Simulation summary

PdEu2Si3 (P6/mmm, #191)
functional: r²SCAN
imaginary part of the dielectric constant due to interband transitions at 0.5 eV: 44
imaginary part of the dielectric constant due to interband transitions at 0.75 eV: 29
imaginary part of the dielectric constant due to interband transitions at 1 eV: 16
imaginary part of the dielectric constant due to interband transitions at 1.25 eV: 13
imaginary part of the dielectric constant due to interband transitions at 1.5 eV: 14
imaginary part of the dielectric constant due to interband transitions at 2 eV: 13

Ba2Pd3Ga4Ge (P-4m2)
functional: r²SCAN
imaginary part of the dielectric constant due to interband transitions at 0.5 eV: 75
imaginary part of the dielectric constant due to interband transitions at 0.75 eV: 50
imaginary part of the dielectric constant due to interband transitions at 1 eV: 40
imaginary part of the dielectric constant due to interband transitions at 1.25 eV: 34
imaginary part of the dielectric constant due to interband transitions at 1.5 eV: 25
imaginary part of the dielectric constant due to interband transitions at 2 eV: 16

Ir3Fe2 (R-3m, #166)
functional: r²SCAN
imaginary part of the dielectric constant due to interband transitions at 0.5 eV: 125
imaginary part of the dielectric constant due to interband transitions at 0.75 eV: 95
imaginary part of the dielectric constant due to interband transitions at 1 eV: 61
imaginary part of the dielectric constant due to interband transitions at 1.25 eV: 55
imaginary part of the dielectric constant due to interband transitions at 1.5 eV: 43
imaginary part of the dielectric constant due to interband transitions at 2 eV: 28

Ga2Ni5Si (I4/mmm, #139)
functional: r²SCAN
imaginary part of the dielectric constant due to interband transitions at 0.5 eV: 51
imaginary part of the dielectric constant due to interband transitions at 0.75 eV: 54
imaginary part of the dielectric constant due to interband transitions at 1 eV: 61
imaginary part of the dielectric constant due to interband transitions at 1.25 eV: 44
imaginary part of the dielectric constant due to interband transitions at 1.5 eV: 28
imaginary part of the dielectric constant due to interband transitions at 2 eV: 17

Fe2Mn2VTaGe2 (P-4m2, #115)
functional: r²SCAN
imaginary part of the dielectric constant due to interband transitions at 3 eV: 16
imaginary part of the dielectric constant due to interband transitions at 5 eV: 10

Sn2Ta5Si (I4/mcm, #140)
functional: r²SCAN
imaginary part of the dielectric constant due to interband transitions at 3 eV: 16
imaginary part of the dielectric constant due to interband transitions at 5 eV: 11

InScCa2O (P4/mmm, #123)
functional: r²SCAN
imaginary part of the dielectric constant due to interband transitions at 0.5 eV: 22
imaginary part of the dielectric constant due to interband transitions at 0.75 eV: 21
imaginary part of the dielectric constant due to interband transitions at 1 eV: 18
imaginary part of the dielectric constant due to interband transitions at 1.25 eV: 18
imaginary part of the dielectric constant due to interband transitions at 1.5 eV: 18
imaginary part of the dielectric constant due to interband transitions at 2 eV: 18

Zn2Mg9Sr3 (Immm, #71)
functional: r²SCAN
imaginary part of the dielectric constant due to interband transitions at 0.5 eV: 97
imaginary part of the dielectric constant due to interband transitions at 0.75 eV: 67
imaginary part of the dielectric constant due to interband transitions at 1 eV: 40
imaginary part of the dielectric constant due to interband transitions at 1.25 eV: 23
imaginary part of the dielectric constant due to interband transitions at 1.5 eV: 20
imaginary part of the dielectric constant due to interband transitions at 2 eV: 11

Ga2Ni4Y2Ba (C2/m, #12)
functional: r²SCAN
imaginary part of the dielectric constant due to interband transitions at 3 eV: 10
imaginary part of the dielectric constant due to interband transitions at 5 eV: 5.8

LaMgAgAl (F-43m)
functional: r²SCAN
imaginary part of the dielectric constant due to interband transitions at 3 eV: 12
imaginary part of the dielectric constant due to interband transitions at 5 eV: 6.2

Au3Zn2Sn2 (C2/m)
functional: r²SCAN
imaginary part of the dielectric constant due to interband transitions at 0.5 eV: 73
imaginary part of the dielectric constant due to interband transitions at 0.75 eV: 62
imaginary part of the dielectric constant due to interband transitions at 1 eV: 56
imaginary part of the dielectric constant due to interband transitions at 1.25 eV: 36
imaginary part of the dielectric constant due to interband transitions at 1.5 eV: 32
imaginary part of the dielectric constant due to interband transitions at 2 eV: 18

Zr12Zn3In (P4/mmm)
functional: r²SCAN
imaginary part of the dielectric constant due to interband transitions at 0.5 eV: 66
imaginary part of the dielectric constant due to interband transitions at 0.75 eV: 62
imaginary part of the dielectric constant due to interband transitions at 1 eV: 52
imaginary part of the dielectric constant due to interband transitions at 1.25 eV: 44
imaginary part of the dielectric constant due to interband transitions at 1.5 eV: 35
imaginary part of the dielectric constant due to interband transitions at 2 eV: 23

IrBaSb2 (R-3m, #166)
functional: r2SCAN+rVV10
imaginary part of the dielectric constant due to interband transitions at 3 eV: 10
imaginary part of the dielectric constant due to interband transitions at 5 eV: 11

IrOsCsP2 (I-4m2, #119)
functional: r²SCAN
imaginary part of the dielectric constant due to interband transitions at 3 eV: 11
imaginary part of the dielectric constant due to interband transitions at 5 eV: 4.8

ZnAuMg2 (P21/m, #11)
functional: r²SCAN
imaginary part of the dielectric constant due to interband transitions at 0.5 eV: 83
imaginary part of the dielectric constant due to interband transitions at 0.75 eV: 59
imaginary part of the dielectric constant due to interband transitions at 1 eV: 41
imaginary part of the dielectric constant due to interband transitions at 1.25 eV: 36
imaginary part of the dielectric constant due to interband transitions at 1.5 eV: 24
imaginary part of the dielectric constant due to interband transitions at 2 eV: 18

Cu8AgSe6 (R-3, #148)
functional: r²SCAN
imaginary part of the dielectric constant due to interband transitions at 0.5 eV: 19
imaginary part of the dielectric constant due to interband transitions at 0.75 eV: 6.6
imaginary part of the dielectric constant due to interband transitions at 1 eV: 4.7
imaginary part of the dielectric constant due to interband transitions at 1.25 eV: 5.4
imaginary part of the dielectric constant due to interband transitions at 1.5 eV: 4.9
imaginary part of the dielectric constant due to interband transitions at 2 eV: 3.3

AuF (Pnma)
functional: r2SCAN+rVV10
imaginary part of the dielectric constant due to interband transitions at 0.5 eV: 5.2
imaginary part of the dielectric constant due to interband transitions at 0.75 eV: 4.0
imaginary part of the dielectric constant due to interband transitions at 1 eV: 3.7
imaginary part of the dielectric constant due to interband transitions at 1.25 eV: 3.8
imaginary part of the dielectric constant due to interband transitions at 1.5 eV: 4.5
imaginary part of the dielectric constant due to interband transitions at 2 eV: 8.2

PtRhSc2 (P4/mmm, #123)
functional: r²SCAN
imaginary part of the dielectric constant due to interband transitions at 0.5 eV: 62
imaginary part of the dielectric constant due to interband transitions at 0.75 eV: 43
imaginary part of the dielectric constant due to interband transitions at 1 eV: 24
imaginary part of the dielectric constant due to interband transitions at 1.25 eV: 13
imaginary part of the dielectric constant due to interband transitions at 1.5 eV: 11
imaginary part of the dielectric constant due to interband transitions at 2 eV: 7.9

PtNa2Br5 (Cmcm, #63)
functional: r2SCAN+rVV10
imaginary part of the dielectric constant due to interband transitions at 0.5 eV: 0.00
imaginary part of the dielectric constant due to interband transitions at 0.75 eV: 0.00
imaginary part of the dielectric constant due to interband transitions at 1 eV: 0.06
imaginary part of the dielectric constant due to interband transitions at 1.25 eV: 0.29
imaginary part of the dielectric constant due to interband transitions at 1.5 eV: 0.45
imaginary part of the dielectric constant due to interband transitions at 2 eV: 0.47

Cu3RhLa2Ge4 (P-4m2, #115)
functional: r²SCAN
imaginary part of the dielectric constant due to interband transitions at 0.5 eV: 79
imaginary part of the dielectric constant due to interband transitions at 0.75 eV: 38
imaginary part of the dielectric constant due to interband transitions at 1 eV: 27
imaginary part of the dielectric constant due to interband transitions at 1.25 eV: 24
imaginary part of the dielectric constant due to interband transitions at 1.5 eV: 20
imaginary part of the dielectric constant due to interband transitions at 2 eV: 17

ZnPd2 (P-3m1, #164)
functional: r²SCAN
imaginary part of the dielectric constant due to interband transitions at 3 eV: 10
imaginary part of the dielectric constant due to interband transitions at 5 eV: 5.0

ordered Sr0.5Ca0.5LaIn2 (R-3m, #166)
functional: r²SCAN
imaginary part of the dielectric constant due to interband transitions at 3 eV: 5.5
imaginary part of the dielectric constant due to interband transitions at 5 eV: 5.7

Al2Ni9Ta (P4/mmm, #123)
functional: r²SCAN
imaginary part of the dielectric constant due to interband transitions at 0.5 eV: 26
imaginary part of the dielectric constant due to interband transitions at 0.75 eV: 40
imaginary part of the dielectric constant due to interband transitions at 1 eV: 47
imaginary part of the dielectric constant due to interband transitions at 1.25 eV: 59
imaginary part of the dielectric constant due to interband transitions at 1.5 eV: 62
imaginary part of the dielectric constant due to interband transitions at 2 eV: 27

Hf4Bi2SbP (P-3m1)
functional: r²SCAN
imaginary part of the dielectric constant due to interband transitions at 3 eV: 16
imaginary part of the dielectric constant due to interband transitions at 5 eV: 11